Pt2SiS6 [R-3, no. 148] was studied in TASK, where its calculated excess of the least direct gap over the band gap in TASK equals 0.18 eV.
intermetallic Lu2Co3Al [R-3m, no. 166] was studied in DFT-r2SCAN, where its shear modulus equals 48 GPa and its Young's modulus equals 125 GPa.
P on the C site in Sc2CF2 [P-3m1, no. 164] was studied in r2SCAN+rVV10 with HSE06 band edges (remark: further charges may be stable), where its transition level above valence band (+1/0) equals 1.84 eV and its transition level below conduction band (+1/0) equals 0.01 eV.
Within DFT-r2SCAN, BaTa2Nb2O6 (barium tantalum niobium oxide) [P4/mmm, no. 123] is found to have a mean interband ε2 from 800 to 2500 nm of 5.7.
Ni2Si3 (nickel silicide) [P63/mmc, no. 194] was studied in OFR2, where its density of states within about 0.2 eV of the Fermi level equals 0.276 states/eV per atom.
Within SevenNet-0 (machine-learned potential), Pd4CoNiIn6 [I4/mmm] is found to have a formation energy of -0.3 eV/atom.
Within DFT-PBEsol, LaPdSi (lanthanum palladium silicide) [I41md, no. 109] ([110] axis strained uniaxially by +2.25%) is found to have a lowest optical phonon at the zone centre (negative if imaginary) of 70.14 cm⁻¹.
Within DFT-r2SCAN, Tm2OsB6 (thulium osmium boride) [Pbam, no. 55] is found to have a bulk modulus of 227 GPa.
Mobile electrons in Ca4NF5 [Immm, no. 71] was studied in HSE06 with spin–orbit coupling, where its highest power factor over relaxation time (300 K) equals 3.0 ×10¹⁰ W/(m K² s), its highest power factor over relaxation time (600 K) equals 8.3 ×10¹⁰ W/(m K² s) and its highest power factor over relaxation time (900 K) equals 15 ×10¹⁰ W/(m K² s).
The (11-20) face of intermetallic Rb2KAg9Au6 [P6/mmm, no. 191] was studied in DFT-r2SCAN, where its surface energy equals 0.7 J/m2.
Ac2NI2Cl [Ibam] (at 600 K) was studied in r2SCAN+rVV10, where its frequency below which heat is carried in 100 nm grains (50%) equals 50 cm-1 and its frequency below which heat is carried in 100 nm grains (90%) equals 381 cm-1.
Within DFT-HSE06, CoGaS (cobalt gallium sulfide) [Pmn21, no. 31] (keeping the IrGaS lattice) is found to have a lowest optical phonon at the zone centre (negative if imaginary) of 71.40 cm⁻¹.
Within DFT-r2SCAN, intermetallic Fe15Rh [Pm-3m, no. 221] is found to have an interband ε2 (3 eV) of 15 and an interband ε2 (5 eV) of 6.5.
Within DFT-r2SCAN, intermetallic BaCaPb [Pnma, no. 62] is found to have an electron Frohlich coupling of 0.578, an electron polaron binding of 7.1 meV, an electron polaron mass of 0.35 m_e, a hole Frohlich coupling of 0.760, a hole polaron binding of 9.4 meV and a hole polaron mass of 0.65 m_e.
Within DFT-r2SCAN, intermetallic Sc6CoZn3 [P21/m, no. 11] is found to have a resistivity times mean free path along worst axis of 48.4 ×10⁻¹⁶ Ω m² and a spin polarisation of current of 9 %.
titanium(II) selenide [P-6m2, no. 187] was studied in BEEF-vdW, where its density of states within about 0.2 eV of the Fermi level equals 0.237 states/eV per atom and its mean Fermi velocity equals 2.030 10⁵ m/s.
The (001) surface of Y6AuAg5 [P2/m] (7.6 Å film) was studied in DFT-r2SCAN, where its surface energy equals 1.1 J/m2.
Th2PON [P3m1] was studied in DFT-r2SCAN, where its formation energy equals -2.6 eV/atom.
SrAu2(SO4)4 [C2/m, no. 12] was studied in DFT-r2SCAN, where its calculated least direct gap equals 2.32 eV and its calculated band gap with spin-orbit coupling equals 2.35 eV.
Within DFT-r2SCAN, intermetallic ZrRh4Sn6 [I-42m, no. 121] is found to have a mean Bader charge (Zr) of 1.55 e, a mean Bader charge (Rh) of -0.96 e and a mean Bader charge (Sn) of 0.38 e.
Within r2SCAN+rVV10, ordered BaTe0.5Se0.5 [R-3m, no. 166] is found to have an electron mass (in the ab plane) of 0.40 m_e and an electron mass (along c) of 0.41 m_e.
Within DFT-HSE06, K4U3Se9 [P321] is found to have a calculated band gap of 1.4 eV.
Ca2Pt4P3 (calcium platinum phosphide) [I-4m2, no. 119] was studied in PBEsol with spin–orbit coupling, where its superconducting gap equals 2.9 meV, its gap spread equals 51 %, its London penetration depth equals 170 nm, its coherence length equals 3.7 nm, its Sommerfeld coefficient with phonon enhancement equals 72 mJ/(K² mol of formula units) and its states of both spins at Fermi level equals 0.64 per eV per atom.
nickel phosphorus triselenide [C2/m, no. 12] (at 300 kelvin) was studied in r2SCAN+rVV10, where its lattice thermal conductivity (a) equals 11 W/(m K), its lattice thermal conductivity (b) equals 10 W/(m K) and its lattice thermal conductivity (c) equals 2.3 W/(m K).
Within DFT-r2SCAN, Mn2Pd6Ag [C2/m] is found to have a mean Bader charge (Mn) of 0.95 e, a mean Bader charge (Pd) of -0.31 e and a mean Bader charge (Ag) of -0.04 e.
Within DFT-r2SCAN, ScRh3Sb2 (scandium rhodium antimonide) [C2/m, no. 12] is found to have a states at the Fermi level per eV per atom of its element (Sc 3d) of 0.46, a states at the Fermi level per eV per atom of its element (Rh 4d) of 0.54, a states at the Fermi level per eV per atom of its element (Sb 5s) of 0.031 and a states at the Fermi level per eV per atom of its element (Sb 5p) of 0.23.
gamma-Sr2GeSe4 was studied in r2SCAN+rVV10 and r2SCAN, where its largest shear thickness coupling k2 equals 18.9 %, its largest clamped film e31f equals 0.86 C/m² and its largest harvesting figure equals 7.0 GPa.
Within r2SCAN+rVV10 shifted to the HSE06 gap, Ga5As3Se3 [Pmm2, no. 25] is found to have a calculated onset above band gap of 0.52 eV, an onset of direct absorption at 10 per μm of 2.98 eV, a direct absorption at 589 nm of 2.1 per μm and an efficiency of an ideal solar cell 0.5 μm thick by direct absorption of 19.3 %.
CeFeGe3 (cerium iron germanide) [I4mm, no. 107] was studied in DFT-r2SCAN, where its reflectance (450 nm) equals 50 %, its reflectance (550 nm) equals 53 %, its reflectance (633 nm) equals 50 % and its reflectance (650 nm) equals 50 %.
Sc3Zr3CuTe2 (scandium zirconium copper telluride) [P-62m, no. 189] was studied in DFT-r2SCAN, where its mean interband ε2 from 800 to 2500 nm equals 24.
Within DFT-r2SCAN, the (012) face of YTaN2 (yttrium tantalum nitride) [Pnma, no. 62] is found to have a surface energy of 1.9 J/m2.
Ba3Y3ScTe8 (barium yttrium scandium telluride) [R-3m, no. 166] was studied in r2SCAN+rVV10, where its field gradient Vzz (Ba) equals -4.54 ×10²¹ V/m², its field gradient's asymmetry (Ba) equals 0.21, its quadrupole coupling size (Ba) equals 25.9 MHz, its highest NQR line (Ba) equals 13.1 MHz, its field gradient Vzz (Y) equals 0.84 ×10²¹ V/m² and its field gradient's asymmetry (Y) equals 0.18.